We ran r2SCAN+rVV10 on SrBeSi (space group P-6m2) and found that its average volume per atom is 21 Å^3/atom.
When V$_2$FeH$_2$ (space group No. 139) is calculated with r2SCAN, the maximum local magnetic moment is 2.90 Bohr magnetons, the saturation magnetic polarisation J$_s$ is 0.00 T, the absolute value of the spin polarization at E$_F$ is 0.0 % and the energy of the lowest non-ferromagnetic order relative to the ferromagnetic state is -60.6 meV per magnetic atom.
When Tb$_3$ScS$_6$ (space group No. 5) is calculated with r2SCAN, the formation energy from the elements is -2.3 eV atom⁻¹.
When Rh2Sn (space group Pnma) is calculated with r2SCAN, the mass per unit volume is 11.42 g/cm³, the decomposition energy (negative if stable) is -12 meV per atom, the energy of cohesion is 5.09 eV atom⁻¹ and the DOS at the Fermi level is 0.55 per eV per atom.
We ran HSE06 on LiZn$_3$AsSe$_2$ (space group No. 44) and found that its theoretical E$_g$ (direct) is 1.82 eV, its mass per unit volume is 4.95 g/cm³ and its decomposition energy (negative if stable) is 31 meV per atom.
When hexagonal vanadium diboride is calculated with PBEsol, the bulk elastic modulus is 300 GPa. Measurements on it find a bulk modulus of 286 GPa.
We ran EDIP (force field) on 2H-carborundum (space group No. 186) (-0.75% biaxial strain in the (10-10) plane) and found that its lowest ω$_{opt}$(Γ) (< 0 if imaginary) is 308.8 1/cm.
We ran r2SCAN on Ti$_3$Ir$_2$B$_2$ (space group No. 65) (wavelength: 633, thickness: 10) and found that its minimum plasma energy over polarizations is 2.23 eV, its optical reflectance for 633 nm light is 55 %, its −ε$_1$/ε$_2$ at 633 nm is 0.00, its lightness L* is 77, its CIELAB a* is 3 and its CIE 1976 colour parameter b* is 1.